Computed values

MnRh3Ga2 in P-3m1 was studied in DFT-r2SCAN, where its elastic shear modulus equals 94.7 GPa, its Young's modulus equals 246 GPa, its Poisson ratio equals 0.30, its density ρ equals 10.2 g/cc, its incompressibility K equals 202 GPa and its universal anisotropy equals 0.09.